First-principles data

We ran DFT-HSE06 on platinum interstitial migration in ZrO2 (monoclinic, q=+2) (remark: this method missed its lab check) and found that its migration barrier along [1 0 1] is 3.76 eV.
We ran DFT-HSE06 on helium interstitial migration in SiC (4H, q=0) (remark: this method missed its lab check) and found that its E_mig (within the (0 0 1) plane) is 2.14 eV.